Calculated properties

Q: What does DFT-LDA give for Sr2HfTiO6 (space group I4/m)?
A: The cell volume is 245.9 Å³ and the number of atoms in the cell is 20.

Q: What does PET-OMAD-S (machine-learned potential) give for TiSnS4 (space group Imma)?
A: The cell volume (Z = 4) is 505.2 Å³.

Task: estimate the r2SCAN+rVV10 result for CoCuAu8 (space group Cmmm) (remark: not the ground state).
Answer: cell volume (20 atoms) 323.1 Å³

Task: estimate the GGA-PBEsol result for Ba2VS4 (space group P21/m).
Answer: cell volume 362.5 Å³ and number of formula units Z 2

Q: What does r2SCAN meta-GGA give for Ti2Ag (space group I4/mmm)?
A: The cell volume (6 atoms) is 102.5 Å³.

Q: What does r2SCAN meta-GGA give for PbLaO2Cl (space group P4/mmm)?
A: The cell volume (Z = 2) is 213.4 Å³.

Task: estimate the r2SCAN+rVV10 result for Ba5Hf4S13 (space group I4/mmm).
Answer: cell volume (44 atoms) 1119 Å³

Task: estimate the DFT-LDA result for RbCuTe (space group P-6m2).
Answer: cell volume (Z = 1) 85.84 Å³